With strained cells' levels (r2SCAN, without spin-orbit coupling), we obtain for chalcopyrite AgGaS2 an electrons' deformation potential of 5.8 eV.